Computed values

With optB88-vdW, we obtain for CuAlSe2 (C2) a conventional cell volume (Z = 2) of 177.3 Å³ and a volume per atom of 22.16 Å³.
Calculations on CsK2LiBr4 (Cmcm) with r2SCAN+rVV10 yield a conventional cell volume of 1120 Å³, a number of formula units Z of 4 and a volume per atom of 35.01 Å³.
Calculations on ordered Sr0.5Ca0.5RhSn (Imma, #74) with HISS yield a conventional cell volume (24 atoms) of 586.3 Å³.
Calculations on TiOS (Cmmm, #65) with GGA-PBE yield a conventional cell volume (Z = 4) of 173.8 Å³.